Computed values

1. Mg2S8Sc3V (R-3m, No. 166): r2SCAN formation energy -1.86 eV per atom
2. Cu4La3Sn4 (Immm, No. 71): r2SCAN formation energy -0.58 eV per atom
3. Au2MgY (Fm-3m, No. 225): PET-OMAD-S (machine-learned potential) formation energy -0.79 eV per atom
4. AgIn3Sb2Se2 (P-4m2, No. 115): LDA (remark: doubtful: it includes the strain energy of another functional's geometry) formation energy -0.17 eV per atom
5. AsMg5Rh6 (Immm, No. 71): r2SCAN formation energy -0.58 eV per atom
6. Co3Fe3Ni2 (Pmmm, No. 47): r2SCAN formation energy -0.07 eV per atom
7. Ag4STe3Ti (Cm, No. 8): PET-OMat-S (machine-learned potential) formation energy -0.33 eV per atom
8. MgPt5ScSi2 (P4/mmm, No. 123): r2SCAN formation energy -0.92 eV per atom
9. CdGeIn2O6 (R-3, No. 148): r2SCAN formation energy -1.64 eV per atom
10. As4CoNi (P2/m, No. 10): r2SCAN formation energy -0.28 eV per atom
11. O6PtSr2Zn (P2_1/c, No. 14): r2SCAN formation energy -1.80 eV per atom
12. K2WO4 (C2/m): PBEsol formation energy -2.22 eV per atom [experiment: formation enthalpy = -1581 kJ/mol]
13. InZr5S8 (C2/m): r2SCAN formation energy -1.66 eV per atom
14. Mg2Si2Y (C2/m, No. 12): vdW-DF3-opt2 (remark: doubtful: it includes the strain energy of another functional's geometry) formation energy -0.38 eV per atom
15. La5O6P4Ru4 (I4/mmm, No. 139): r2SCAN formation energy -2.43 eV per atom
16. covellite copper monosulfide: vdW-DF2 formation energy -0.29 eV per atom [experiment: formation enthalpy = -53.1 kJ/mol (covellite, 298.15 K)]
17. S8Ta5 (C2/m, No. 12), free-standing 2D crystal, 1 layer: rev-vdW-DF2 formation energy -1.17 eV per atom
18. Ba2O6TiZr (P4/mmm, No. 123): SCAN formation energy -3.58 eV per atom
19. CoNi4Ag3 (Cmmm): HSE06 (remark: doubtful) formation energy 0.09 eV per atom
20. AmO12Rb2Te3 (R-3m, No. 166): r2SCAN formation energy -1.62 eV per atom
21. β-CuSCN (R3m): HSE06 formation energy 0.13 eV per atom
22. Mg8SeTe7 (P3m1): PBEsol formation energy -0.87 eV per atom
23. Rb2Ga(IO3)6 (R-3): r2SCAN formation energy -0.68 eV per atom
24. Ag2YZn (Cmcm, No. 63): r2SCAN formation energy -0.24 eV per atom